Simulation summary

When AgGaSnSiP4 [P-42c, no. 112] is calculated with hybrid DFT (HSE06), the calculated electronic band gap is 1.01 eV.

When NaF5 [I4_1/amd, no. 141] (at a pressure of 20 GPa) is calculated with WC, the calculated electronic band gap is 0.98 eV.